DFT results

LiNbIrIn (space group F-43m)
functional: hybrid DFT (HSE06)
V/N: 15.7 Å3/atom

Zr2CuSi2PSe (space group P4/nmm)
functional: DFT (r2SCAN)
V/N: 16.8 Å3/atom

ZrSnSe4 (space group Imm2)
functional: r2SCAN+rVV10
V/N: 26.6 Å3/atom

TiPt7 (space group I4/mmm), (001)-plane biaxial strain: +1%
functional: DFT (r2SCAN)
V/N: 15.3 Å3/atom